Within r2SCAN, Cr3Cu2HfSe8 [R-3m] is found to have a vibrational entropy at 50 K of 52 J/(mol K), a vibrational entropy at 100 K of 165 J/(mol K), a vibrational entropy at 200 K of 353 J/(mol K), a vibrational entropy at 298 K of 482 J/(mol K), a vibrational entropy at 600 K of 718 J/(mol K) and a vibrational entropy at 1000 K of 895 J/(mol K).